Calculated properties

Compound	Space group	Method	Result
Bi3CrO7	C2221	r2SCAN+U	unit cell volume 593.1 Å³; number of formula units Z 4
GeSi	Pmna	PET-OMAD-S (machine-learned potential)	unit cell volume 170.1 Å³; number of formula units Z 4
NiRhSi	P4/nmm	r2SCAN	unit cell volume (Z = 2) 72.36 Å³
B2GaP3	Imm2	LDA	unit cell volume (Z = 2) 164.7 Å³
Nb5Ge	Cmmm	PBEsol	unit cell volume (Z = 2) 203.3 Å³
Al2BiLaO6	R32	PBEsol	unit cell volume (hexagonal axes, 30 atoms) 322.9 Å³
CIn2Mo2	P63/mmc	r2SCAN	unit cell volume (Z = 2) 166.6 Å³
vanadium diarsenide (VAs2)	C2/m	PBEsol	unit cell volume 187.4 Å³; number of atoms in the cell 12
N2Sr2Zn	C2/m	optB88-vdW	unit cell volume (Z = 4) 383.9 Å³; volume per atom 19.19 Å³
ScGeNbO6	Pbca	r2SCAN	unit cell volume (72 atoms) 750.2 Å³
Ge3HgTe4	Pm-3m	r2SCAN+rVV10	unit cell volume 212.2 Å³; number of atoms in the cell 8
BiKPt3S2	R-3m	r2SCAN+rVV10	unit cell volume (hexagonal axes, 21 atoms) 501.3 Å³; volume per atom 23.87 Å³